First-principles data

CaLaCoFeO6 [#7] by r2SCAN+U => distance to the convex hull 19 meV/atom, volumetric mass density 5.82 g/cm³
CsYHgI6 [C2] by r2SCAN+rVV10 => distance to the convex hull 64 meV/atom, E_coh 2.80 eV atom⁻¹, volumetric mass density 4.56 g/cm³, formation energy with SOC -1.171 eV atom⁻¹
TlPmGeCl6 [#163] by r2SCAN+rVV10 (remark: 4f levels left out) => distance to the convex hull 90 meV/atom, volumetric mass density 3.76 g/cm³, formation energy with SOC -1.728 eV atom⁻¹
Ba2Ac2Mn4O11 [Cmmm] by r2SCAN+U => distance to the convex hull 0.0 meV/atom, volumetric mass density 7.34 g/cm³, formation energy with SOC -2.810 eV atom⁻¹
rubidium cobalt iridium chloride (RbCoIrCl6) [#5] by r2SCAN+U+rVV10 => distance to the convex hull 28 meV/atom, volumetric mass density 3.74 g/cm³, formation energy with SOC -1.153 eV atom⁻¹
Li3LaY2Se6 [C2/m] by r2SCAN => distance to the convex hull 16 meV/atom, E_coh 4.63 eV atom⁻¹, volumetric mass density 4.64 g/cm³
K2BO3 [P63/mmc] by r2SCAN => distance to the convex hull 68 meV/atom, E_coh 4.74 eV atom⁻¹, volumetric mass density 2.20 g/cm³
NZP-type KZr2(AsO4)3 by r2SCAN => distance to the convex hull 0.0 meV/atom, E_coh 5.34 eV atom⁻¹, volumetric mass density 3.59 g/cm³
strontium magnesium tin oxide (SrMg2Sn2O7) [#139] by r2SCAN => distance to the convex hull 68 meV/atom, E_coh 5.07 eV atom⁻¹, volumetric mass density 5.58 g/cm³, formation energy with SOC -2.426 eV atom⁻¹
magnesium cadmium chloride (MgCd2Cl6) [#12] by r2SCAN+rVV10 => distance to the convex hull 7 meV/atom, E_coh 3.06 eV atom⁻¹, volumetric mass density 3.56 g/cm³
rubidium calcium protactinium telluride (Rb3Ca2PaTe6) [#12] by r2SCAN+rVV10 => distance to the convex hull 0.0 meV/atom, E_coh 3.89 eV atom⁻¹, volumetric mass density 4.88 g/cm³, formation energy with SOC -1.490 eV atom⁻¹
GdTeBr [#59] by r2SCAN+rVV10 => distance to the convex hull 30 meV/atom, E_coh 4.59 eV atom⁻¹, volumetric mass density 5.70 g/cm³, formation energy with SOC -1.821 eV atom⁻¹